Simulation summary

compound & symmetry & system & theory & remark & result \\
\hline
DyPdAs & Pnma & - & HSE06 & 4f levels left out & theoretical band gap 0.00 eV \\
iridarsenite (IrAs$_{2}$) & - & neutral V$_{Ir}$ defect, in the iridium-rich limit & r²SCAN & - & unrelaxed formation energy 4.74 eV; change of net moment 1 μB \\
LaCu2Sn2 & I4/mmm & - & r²SCAN & - & states at the Fermi level per eV per atom of its element (La 5d) 0.47; states at the Fermi level per eV per atom of its element (La 4f) 0.097; states at the Fermi level per eV per atom of its element (Cu 3d) 0.083; states at the Fermi level per eV per atom of its element (Sn 5s) 0.027; states at the Fermi level per eV per atom of its element (Sn 5p) 0.29 \\
La4N2Se2S & C2/m & (20-1) surface, ending in half a plane of S over La, from the bulk band edges & r²SCAN & - & surface ionization energy 4.75 eV \\
Ca$_{5}$Ta$_{4}$O$_{15}$ & P$\bar{3}$m1 & - & r²SCAN & has imaginary modes & electronic permittivity 4.30; refractive index 2.07; birefringence 0.091; reflectance below the gap 0.122; electronic polarisability 38.2 Å³ per formula unit; highest polar longitudinal frequency 943 cm-1 \\
NASICON-type PbTi$_{4}$(PO$_{4}$)$_{6}$ & - & electron transport & HSE06+SOC & The electrons are so heavy that they may hop rather than move in bands, which the calculation assumes & highest power factor over relaxation time (300 K) 2.9 ×10¹⁰ W/(m K² s); highest power factor over relaxation time (600 K) 4.0 ×10¹⁰ W/(m K² s); highest power factor over relaxation time (900 K) 4.1 ×10¹⁰ W/(m K² s) \\
PdAsSe & P21/c & - & r²SCAN & - & states at the Fermi level 0.42 per eV per atom \\
B82-Zr2Al & P63/mmc & - & PBEsol & - & density of states within about 0.2 eV of the Fermi level 0.917 states/eV per atom \\
NaAgPtF$_{6}$ & P312 & - & PBEsol & without LO-TO splitting & highest zone-center phonon frequency 556 cm⁻¹ \\
Mg$_{3}$SnO$_{2}$(PO$_{4}$)$_{2}$ & P2$_{1}$/c & - & r2SCAN+rVV10 & - & volume 11.5 Å³ per atom \\
CsCr$_{5}$S$_{8}$ & C2/m & - & r²SCAN & - & elastic constant (C11) 118 GPa; elastic constant (C12) 34.7 GPa; elastic constant (C13) 35.7 GPa; elastic constant (C22) 155 GPa; elastic constant (C23) 35.4 GPa; elastic constant (C33) 109 GPa \\
Sn3GeSi6 & R3m & - & optB88-vdW & - & volume 25.3 Å³ per atom \\
Y3Rh5Si2 & P4/mbm & - & r²SCAN & - & field gradient Vzz (Si) -1.38 ×10²¹ V/m²; field gradient's asymmetry (Si) 0.68 \\
Ba$_{2}$FeSbO$_{6}$ & Fm$\bar{3}$m & - & r2SCAN+U & - & field gradient Vzz (Sb) 0.065 ×10²¹ V/m²; field gradient's asymmetry (Sb) 0.00; quadrupole coupling size (Sb) 0.857 MHz; highest NQR line (Sb) 0.257 MHz; field gradient Vzz (O) 10.9 ×10²¹ V/m²; field gradient's asymmetry (O) 0.00 \\
cubic Cs$_{2}$PbCl$_{6}$(111) deposited on rhombohedral YOF(0001) & - & - & r2SCAN+rVV10 & - & work of separation 0.329 J/m²; shortest distance across 3.19 Å; interface dipole -0.444 eV \\
In$_{2}$TeS$_{4}$ & C2/m & (001)-plane biaxial strain: -2.25%, cell clamped out of plane & HSE06+D3 & - & theoretical band gap 1.83 eV \\